Calculated properties

tetragonal yttrium nickel copper silicide (YNiCuSi2) (I-4m2) by r²SCAN => conventional cell volume 151.6 Å³, number of atoms in the cell 10
ScHfRu2 (Immm) by r²SCAN+rVV10 => conventional cell volume 130.7 Å³, number of atoms in the cell 8, volume per atom 16.34 Å³
orthorhombic Ho4Ni3Zn intermetallic (Pmm2) by r²SCAN => conventional cell volume 160.0 Å³, number of atoms in the cell 8
BaGe2Si2 (P-3m1) by PET-OMat-S (machine-learned potential) => conventional cell volume (Z = 1) 123.5 Å³, volume per atom 24.70 Å³
B2 AlFe by GGA-PBEsol => conventional cell volume (2 atoms) 23.28 Å³, volume per atom 11.64 Å³
AuInS2 (I-42d) by HSEsol+SOC => conventional cell volume (Z = 4) 371.5 Å³
Sr2Ag3Au3Ga8 (Immm) by MACE-MPA-0 (machine-learned potential) => conventional cell volume 694.4 Å³, number of atoms in the cell 32, volume per atom 21.70 Å³
cubic iridium rhodium zinc silicide (IrRhZnSi) (F-43m) by AM05 => conventional cell volume (Z = 4) 205.0 Å³